Calculated properties

Task: estimate the r2SCAN meta-GGA result for Ag2KPS4 (space group I-42m).
Answer: highest phonon frequency ω_max 546 cm⁻¹, highest LO phonon frequency at Γ 546 cm⁻¹, mean vibrational frequency 197 cm⁻¹, T_D derived from the average phonon frequency 379 K, largest phonon band gap 113 cm⁻¹ and zero-point energy correction 36.7 meV/atom

Task: estimate the r2SCAN meta-GGA result for AlAgSeS (space group I212121).
Answer: highest phonon frequency ω_max 468 cm⁻¹, highest LO phonon frequency at Γ 468 cm⁻¹, mean vibrational frequency 199 cm⁻¹, T_D derived from the average phonon frequency 382 K, largest phonon band gap 60 cm⁻¹ and zero-point energy correction 37.0 meV/atom